{"formula": "CoPt2Ni2", "sg": "I4mm", "xc": "rev-vdW-DF2", "DOS within ~0.2 eV of EF [states/eV per atom]": 1.377, "electron spin polarization in an energy window around EF [%]": -56.67, "largest single-site spin moment (m_max) [μ_B]": 1.792}
{"formula": "Ir3Ru2Zn", "sg": "P4/mmm", "case": "193Ir Mössbauer resonance", "xc": "r²SCAN", "⟨δ⟩ relative to Ir metal [mm/s]": 0.46}
{"formula": "PdZr", "sg": "P4/nmm", "xc": "HSE", "incompressibility [GPa]": 132}
{"formula": "Mn3S4", "sg": "P-1", "xc": "r²SCAN", "maximum spin moment within an atomic sphere [μ_B]": 4.18}
{"formula": "SmCuO2", "sg": "R-3m", "case": "at 600 K", "xc": "r²SCAN", "κph [W/m-K]": 4.8, "κ_lat without phonon-isotope scattering [W/m-K]": 4.9, "κL at 100 nm grain size [W/m-K]": 3.2, "lattice contribution to the thermal diffusivity [mm²/s]": 2.0, "CV [MJ/(m³ K)]": 2.38, "heat-capacity-weighted anharmonic phonon linewidth as a percentage of frequency": 7.1}
{"formula": "Ga3AlP4", "sg": "I-42m", "case": "P on Al's site", "xc": "r2SCAN with HSE06 band edges", "ZPL energy for electron capture by the +2 charge state [eV]": 1.19, "Franck-Condon shift dFC for capture of an electron by a center of charge +2 [eV]": 0.27, "average phonon energy ⟨ħω⟩ for electron trapping at a defect of charge +2 [meV]": 34, "lower bound on the HR factor for electron capture at charge +2": 8.1, "classical electron capture barrier ΔEb (initial charge +2) [eV]": 0.78, "Eem (radiative e⁻ capture, initial charge +2) [eV]": 0.92}
{"formula": "GeIr2Zr", "sg": "Cmcm", "xc": "r²SCAN", "450 nm reflectance [%]": 48, "550 nm reflectance [%]": 52, "633 nm reflectance [%]": 52, "650 nm reflectance [%]": 52}
{"formula": "GeNi2(101) slab", "sg": "Pnma", "case": "terminated by Ge over Ni and 2 Ni", "xc": "r²SCAN", "work function φ [eV]": 4.84}